orthorhombic perovskite NaOsO3 was studied in r²SCAN, where its formation energy from the elements equals -1.4 eV atom⁻¹. Within r²SCAN, BaCaPdSi3 (barium calcium palladium silicide) (Fmmm) is found to have a formation energy from the elements of -0.6 eV atom⁻¹.